First-principles data

Task: estimate the optB88-vdW result for Ru substituting for Ta (site 2 of 2) in 4Hb-TaSe2 (space group P63/mmc) (1 in 12) (remark: doubtful: it includes the strain energy of another functional's geometry).
Answer: ΔE_sub 0.9 eV

Q: What does r²SCAN+SOC give for Pb incorporated on the In sublattice in In3Ti5 (space group P63/mcm, hexagonal) (1 out of 12) (remark: doubtful: it includes the strain energy of another functional's geometry)?
A: The ΔE_sub is -0.2 eV.

Task: estimate the PBEsol result for Ag incorporated on the Nb sublattice in β-diniobium carbide (1 out of 18).
Answer: ΔE_sub 3.3 eV

Q: What does r2SCAN give for Zr incorporated on the Sc sublattice (site 3 of 4) in InN6Sc4Y (space group P3m1, trigonal) (1 out of 12)?
A: The ΔE_sub is -0.1 eV.

Q: What does PET-OMat-S (machine-learned potential) give for Sc incorporated on the Hf sublattice (site 2 of 2) in Hf2N4VZr (space group R3m, rhombohedral) (1 out of 8) (remark: doubtful: the cells may differ in a second way, such as a distortion that only some of them made, so their differences needn't come from the stated change)?
A: The ΔE_sub is -0.7 eV.

Q: What does PET-OMAD-S (machine-learned potential) give for Ga incorporated on the Pb sublattice in lead dioxide (space group Pnma, orthorhombic) (1 out of 8)?
A: The ΔE_sub is -0.6 eV.

Task: estimate the r²SCAN+SOC result for Lu incorporated on the Y sublattice in CuMg3Y2 (space group R-3m, rhombohedral) (1 out of 8).
Answer: ΔE_sub 0.1 eV

Task: estimate the SevenNet-0 (machine-learned potential) result for Pd incorporated on the Pt sublattice in PtRu (space group C2/m, monoclinic) (1 out of 18).
Answer: ΔE_sub 0.0 eV

Q: What does PBEsol give for Ga incorporated on the Sn sublattice in PbS2Sn (space group P-1, triclinic) (1 out of 8) (remark: doubtful)?
A: The ΔE_sub is 0.4 eV.

Q: What does r²SCAN+rVV10 give for Sb incorporated on the Pb sublattice in Br4MgPb (space group P2/m, monoclinic) (1 out of 4)?
A: The ΔE_sub is 2.5 eV.

Task: estimate the PBEsol result for Zr substituting for Sc (11-fold site) in Sc6WSb2 (space group P31m) (1 in 18).
Answer: ΔE_sub 0.3 eV

Q: What does optB88-vdW give for As substituting for Nb in L12 NbRu3 (space group Pm-3m) (1 in 8) (remark: doubtful: it includes the strain energy of another functional's geometry)?
A: The ΔE_sub is 1.9 eV.

Q: What does r²SCAN-L give for W incorporated on the Sc sublattice (3-fold site) in C2SbSc3 (space group P63/mmc, hexagonal) (1 out of 18) (remark: doubtful: it includes the strain energy of another functional's geometry)?
A: The ΔE_sub is -0.3 eV.

Q: What does r²SCAN+SOC give for Hf incorporated on the Zr sublattice (8-fold site) in CuSb3Zr5 (space group P63/mcm, hexagonal) (1 out of 20) (remark: doubtful: it includes the strain energy of another functional's geometry)?
A: The ΔE_sub is 0.4 eV.

Q: What does r2SCAN give for Lu incorporated on the La sublattice in Al6La2Zn3 (space group P31m, trigonal) (1 out of 6)?
A: The ΔE_sub is 0.8 eV.

Q: What does HSE06 give for As substituting for Sb (4-fold site) in Ca2IrNi4Sb3 (space group C222) (1 in 9) (remark: doubtful: it includes the strain energy of another functional's geometry)?
A: The ΔE_sub is 0.0 eV.